Crystal; Symmetry; Method; Remark; Result
In2TeS; Fmmm; SevenNet-l3i5 (machine-learned potential); -; "unit cell volume 981.0 Å³; number of formula units Z 8; volume per atom 30.66 Å³"
PbHg3ZnS5; R3m; MACE-MPA-0 (machine-learned potential); -; unit cell volume (hexagonal axes, 30 atoms) 814.7 Å³
hexagonal Mn-Pt-Al compound MnPtAl; P-62m; r2SCAN meta-GGA; -; "unit cell volume 137.0 Å³; number of formula units Z 3"
Ti4VIn3; I4/mmm; DFT (PBEsol); -; "unit cell volume 278.8 Å³; number of formula units Z 2; volume per atom 17.43 Å³"
trigonal tantalum niobium nitride (TaNbN); P3m1; PET-OMAD-S (machine-learned potential); -; "unit cell volume 39.71 Å³; number of atoms in the cell 3"
cubic Ta-Sn compound Ta3Sn; Pm-3n; DFT-LDA; -; "unit cell volume 143.4 Å³; number of atoms in the cell 8; volume per atom 17.93 Å³"
Ti4GeSe10; P-3m1; r²SCAN+D3(BJ); -; "unit cell volume 330.6 Å³; number of formula units Z 1; volume per atom 22.04 Å³"
CdI2-type PtSe2; -; r²SCAN+rVV10; doubtful: it relaxed to a cell whose proportions differ from the given one's by over 8%; "unit cell volume 63.99 Å³; number of formula units Z 1; volume per atom 21.33 Å³"
monoclinic zirconium nickel germanide (Zr2NiGe2); C2/m; r2SCAN meta-GGA; -; "unit cell volume (20 atoms) 337.0 Å³; volume per atom 16.85 Å³"
Ta4CoB; P4/mcc; r2SCAN meta-GGA; -; "unit cell volume 173.6 Å³; number of atoms in the cell 12; volume per atom 14.47 Å³"
tetragonal lanthanum indium antimonide (LaInSb); I4_1md; r2SCAN meta-GGA; -; "unit cell volume 374.9 Å³; number of formula units Z 4; volume per atom 31.24 Å³"
rhombohedral Pb4MgS2Se3; R-3m; HSE12s+SOC; -; "unit cell volume (hexagonal axes, 30 atoms) 786.9 Å³; volume per atom 26.23 Å³"
hexagonal beryllium aluminum phosphide (BeAl2P2); P6_3/mmc; HSE06 hybrid DFT; -; unit cell volume (Z = 2) 168.7 Å³
SiSn; I-4m2; DFT-LDA; -; unit cell volume (4 atoms) 84.12 Å³
fct PtCo; -; DFT (PBEsol); not the ground state; unit cell volume (2 atoms) 25.59 Å³
cubic Sr-Rh compound Sr2Rh; Fm-3m; SevenNet-l3i5 (machine-learned potential); -; "unit cell volume (Z = 4) 398.6 Å³; volume per atom 33.22 Å³"